Computed values

| Compound | Symmetry | Functional | Result |
|---|---|---|---|
| monoclinic Bi2TeO5 | P21/c, #14 | r2SCAN | me* (12° from [10−1]) 1.8 m_e; effective electron mass in the b direction 2.7 m_e; electron effective mass me* at 22° from the (001) normal 3.1 m_e |
| monoclinic Cu3Zn3(AsO4)4 | P21/c, #14 | r2SCAN | effective electron mass in the b direction 37 m_e; effective mass of electrons along the ab-plane normal 49 m_e |
| tetragonal Ba2CrHfO6 | I4/mmm, #139 | r2SCAN+U | ab-plane effective electron mass 0.54 m_e |
| monoclinic Rb2DyYS4 | P2/m, #10 | r2SCAN+rVV10 | electron effective mass me* at 5° from the (001) normal 0.69 m_e; electron effective mass perpendicular to that direction 0.51 m_e |
| monoclinic PdAuF6 | P21/c, #14 | r2SCAN | me* along a 2.7 m_e; effective electron mass in the b direction 2.8 m_e |
| orthorhombic C4H6ClN3O5 | Pca21, #29 | r2SCAN+rVV10 | electron effective mass along c 4.0 m_e; effective electron mass in the b direction 6.5 m_e |
| monoclinic Eu(CH3ON)2(HCO2)3 | C2, #5 | r2SCAN | me* (3° from [100]) 12 m_e; effective electron mass in the b direction 34 m_e |
| tetragonal RbSn2Br5 | I4/mcm, #140 | r2SCAN+rVV10 | ab-plane effective electron mass 0.29 m_e |
| AcPaSi2O8 | I-4m2 | r2SCAN | electron effective mass along c 8.4 m_e |
| tetragonal Fe2CrO4 | P41, #76 | r2SCAN+U | ab-plane effective electron mass 16 m_e; electron effective mass along c 19 m_e |
| C8H8Cu2N8 | P21/c | r2SCAN+rVV10 | electron effective mass at 4° from the normal to the bc plane 1.3 m_e; effective electron mass in the b direction 1.8 m_e; me* at 4° from c 5.7 m_e |
| trigonal LiTl3Co2Cl8 | P-3m1, #164 | r2SCAN+U+rVV10 | ab-plane effective electron mass 12 m_e; electron effective mass along c 1.5 m_e |
| C9H15NO2 | P1 | r2SCAN+rVV10 | me* along a 1.9 m_e; me* at 10° from c 26 m_e |
| monoclinic ZnMnF4 | Cc, #9 | r2SCAN+U | me* (5° from [100]) 0.47 m_e; effective electron mass in the b direction 0.49 m_e; electron effective mass me* at 5° from the (001) normal 0.50 m_e |
| monoclinic CoTi(SO4)3 | Cc, #9 | r2SCAN+U | electron effective mass me* at 6° from the (001) normal 4.9 m_e; effective electron mass in the b direction 5.7 m_e; me* (6° from [100]) 6.0 m_e |
| tetragonal FrLiCdS2 | I-4m2, #119 | r2SCAN+rVV10 | ab-plane effective electron mass 0.23 m_e; electron effective mass along c 0.27 m_e |
| orthorhombic K6O2BrCl | Cmmm, #65 | r2SCAN+rVV10 | effective electron mass in the b direction 0.41 m_e; me* along a 0.42 m_e; electron effective mass along c 0.42 m_e |
| monoclinic KCo2Cr3S8 | C2/m, #12 | r2SCAN | effective electron mass in the b direction 1.7 m_e; me* (18° from [10−1]) 6.0 m_e; me* (23° from [101]) 13 m_e |
| orthorhombic Al2(B3O7)(OH) | Pnma, #62 | r2SCAN | me* along a 0.58 m_e; electron effective mass along c 0.61 m_e; effective electron mass in the b direction 0.69 m_e |
| K3Sr2AmO6 | C2/m | r2SCAN | me* (7° from [10−1]) 5.3 m_e; me* (5° from [101]) 7.3 m_e; effective electron mass in the b direction 8.8 m_e |
| triclinic La5Y11O24 | P1, #1 | r2SCAN | me* (7° from [1−1−1]) 0.63 m_e; me* (16° from [101]) 0.67 m_e; electron effective mass m* along a direction tilted 19° from the reciprocal axis b* 0.68 m_e |
| monoclinic K2Cr2US6 | C2/m, #12 | r2SCAN | me* along a 0.82 m_e; effective electron mass in the b direction 0.84 m_e; effective mass of electrons along the ab-plane normal 7.1 m_e |
| monoclinic In2NpBr4Cl2 | C2/m, #12 | r2SCAN+rVV10 | me* along a 5.7 m_e; effective electron mass in the b direction 6.1 m_e; effective mass of electrons along the ab-plane normal 35 m_e |
| monoclinic Ga3AsTe2Se | Cm, #8 | r2SCAN+rVV10 | me* at 4° from c 0.11 m_e; effective electron mass in the b direction 0.12 m_e; electron effective mass at 4° from the normal to the bc plane 0.21 m_e |